DFT results

Formula; Space group; System; Theory; Result
Na2PdCl6; R-3; 2D form, thickness of 4 layers; HSE06+D3; mean distance to the nearest neighbour 2.418 Å
Ta5Nb4Pt; -; (110) thin film, thickness ≈ 9 Å, indexed as {110} in the underlying cubic cell, Zr substituted for the outermost Nb; PBEsol; "mean distance to the nearest neighbour 2.742 Å; height between the outermost atoms 7.426 Å; distance from a replaced site to the nearest atom of the rest of the film 2.824 Å"
TiZr3Ga2; Fmm2; lattice parameters set to HfZr3Ga2 values; r2SCAN; "mean distance to the nearest neighbour 2.810 Å; mean distance from the Ti site to its 15 nearest neighbours 3.252 Å"
In2Se; Cmcm; on the lattice of In2Te; r2SCAN; "mean distance to the nearest neighbour 2.959 Å; mean distance from the Se site to its 6 nearest neighbours 3.047 Å"
Hf2S2TeSe; Imm2; lattice parameters set to Re2S2TeSe values; r2SCAN; "mean distance to the nearest neighbour 2.525 Å; mean distance from the Hf site to its first shell of neighbours 2.749 Å"
LuSe; P6_3/mmc; lattice parameters set to LuTe values; r2SCAN; "mean distance to the nearest neighbour 2.974 Å; mean distance from the Se site to its 6 nearest neighbours 3.019 Å"
Ba3Ca; -; (110) thin film, ~14 Å thick, outermost Ba replaced by Eu; PBEsol; "mean distance to the nearest neighbour 3.834 Å; height between the outermost atoms 9.600 Å; distance from a replaced site to the nearest atom of the rest of the film 3.764 Å"
Sr4CaO5; I4/m; (001) surface, 10.1 Å film; HSE06; "mean distance to the nearest neighbour 2.455 Å; distance between the film's outermost nuclei 7.627 Å; shortest distance between two atoms 2.364 Å"
(0001)-oriented MoZn3 surface; P6_3/mmc; 15.5 Å thick; r2SCAN; "mean distance to the nearest neighbour 2.654 Å; distance between the film's outermost nuclei 13.55 Å; shortest distance between two atoms 2.598 Å"
(11-20)-oriented TaCrGaC surface; P-3m1; 6.0 Å thick; r2SCAN; "mean distance to the nearest neighbour 2.142 Å; distance between the film's outermost nuclei 4.670 Å; shortest distance between two atoms 1.918 Å"
MnFeB2; Amm2; biaxially strained by +4.5% in the (001) plane, cell otherwise fixed; r2SCAN; "mean distance to the nearest neighbour 2.015 Å; shortest distance from Fe to its first shell of neighbours 2.220 Å; longest distance from Fe to its first shell of neighbours 2.264 Å"
(001)-oriented NbMoSi surface; Pnma; 12.0 Å thick; r2SCAN; "mean distance to the nearest neighbour 2.530 Å; distance between the film's outermost nuclei 10.42 Å; shortest distance between two atoms 2.462 Å"
(10-10)-oriented β-SrCN2 surface; R-3m; 5.7 Å thick; HSE06; "mean distance to the nearest neighbour 1.535 Å; distance between the film's outermost nuclei 5.167 Å; shortest distance between two atoms 1.187 Å"
MgHg2Cd2Te5; R3m; lattice parameters set to MgHg2Zn2Te5 values; r2SCAN; "mean distance to the nearest neighbour 2.752 Å; mean distance from the Cd site to its 4 nearest neighbours 2.764 Å"
macedonite (PbTiO3); -; biaxially strained by +3% in the (100) plane, cell otherwise fixed; r2SCAN; "mean distance to the nearest neighbour 1.986 Å; shortest distance from O to its first shell of neighbours 1.723 Å; longest distance from O to its first shell of neighbours 2.034 Å"
Hf2SSe3; Pmn2_1; 2D form, thickness of 3 layers; HSE06+D3; "mean distance to the nearest neighbour 2.596 Å; height between the outermost atoms 15.96 Å; mean spacing of the layers 6.399 Å"
trigonal Se; P3_121; biaxially strained by +4.5% in the (0001) plane, cell otherwise fixed; r2SCAN+D3(BJ); "mean distance to the nearest neighbour 2.377 Å; shortest distance from Se to its first shell of neighbours 2.377 Å; longest distance from Se to its first shell of neighbours 2.377 Å"
C4H7I2NTe2; Cc; +3.6% [001] uniaxial strain, lateral dimensions fixed; HSE06; "mean distance to the nearest neighbour 1.479 Å; shortest distance from I to its first shell of neighbours 2.780 Å"
Na2CuGaF6; C2/m; lattice parameters set to Ag2CuGaF6 values; r2SCAN; "mean distance to the nearest neighbour 1.926 Å; mean distance from the Na site to its 4 nearest neighbours 2.249 Å"
RbLiCdTe2; I-4m2; on the lattice of RbLiMgTe2; r2SCAN; "mean distance to the nearest neighbour 3.061 Å; mean distance from the Cd site to its 4 nearest neighbours 2.856 Å"
Fe6InGe; P4/mmm; +4.5% shear strain between [110] and [001]; PBEsol; "mean distance to the nearest neighbour 2.513 Å; shortest distance from Fe to its first shell of neighbours 2.479 Å; longest distance from Fe to its first shell of neighbours 2.707 Å"
WP2; Cmc2_1; [001], [100] shear strain component = +6.75%; r2SCAN; "mean distance to the nearest neighbour 2.245 Å; shortest distance from P to its first shell of neighbours 2.152 Å; longest distance from P to its first shell of neighbours 2.152 Å"
YGaAlAs3; C222_1; lattice parameters set to InGaAlAs3 values; r2SCAN; "mean distance to the nearest neighbour 2.471 Å; mean distance from the Y site to its 4 nearest neighbours 2.715 Å"
(10-10)-oriented CoGa2Al6 surface; P-62m; 17.8 Å thick; r2SCAN; "mean distance to the nearest neighbour 2.485 Å; distance between the film's outermost nuclei 16.09 Å; shortest distance between two atoms 2.394 Å"